* Ba17Ca9PdO27 [Cm]: PBE0 unit cell volume (108 atoms) 1971 Å³
* FeAlB2As4O16 [I-4]: r2SCAN+U unit cell volume (48 atoms) 660.5 Å³, volume per atom 13.76 Å³
* Tl2SnMg2Te4 [C2/m]: MS1 unit-cell volume 607.1 Å³, number of formula units Z 2
* PbSiAs2 [P3m1]: PBE+D3(BJ) unit-cell volume 113.2 Å³, number of atoms in the cell 4
* Nb2PdSe4 [C2/m]: HISS volume of the unit cell (14 atoms) 279.0 Å³
* wurtzite Si0.5Ge0.5 [P63mc]: rSCAN unit cell volume 85.60 Å³, number of atoms in the cell 4
* YNiIn [P-62m]: r2SCAN cell volume V (Z = 3) 180.3 Å³
* La2Mn2I [P-6m2]: PBEsol volume of the unit cell 122.3 Å³, number of atoms in the cell 5, volume per atom 24.45 Å³
* Zn16Hf7NbO32 [C2/m]: r2SCAN cell volume V (Z = 2) 1419 Å³, volume per atom 12.67 Å³
* Ti2RhPtZn2 [P-6m2]: PET-OMat-S (machine-learned potential) volume of the unit cell (Z = 1) 89.53 Å³
* TaWN [P4/nmm]: r2SCAN+SOC volume of the unit cell 74.50 Å³, number of atoms in the cell 6, volume per atom 12.42 Å³
* NbP [I41md]: MACE-MPA-0 (machine-learned potential) conventional cell volume 124.3 Å³, number of formula units Z 4
* MgMnSe2 [P4/mmm]: r2SCAN unit cell volume 80.84 Å³, number of atoms in the cell 4, volume per atom 20.21 Å³
* NiCoO2 [R-3m]: HSE06 unit cell volume (hexagonal axes) 112.1 Å³, number of atoms in the cell 12
* Li2Ni4GeSi [Pmmn]: r2SCAN+rVV10 unit cell volume 169.6 Å³, number of formula units Z 2
* (C2H6O)(Cl2) [Cm]: r2SCAN+D4 unit-cell volume 265.3 Å³, number of atoms in the cell 22